Simulation summary

Au2PdSr3 (#65)
functional: r²SCAN
interband ε2 (0.5 eV): 28
interband ε2 (0.75 eV): 6.6
interband ε2 (1 eV): 3.4
interband ε2 (1.25 eV): 6.6
interband ε2 (1.5 eV): 15
interband ε2 (2 eV): 10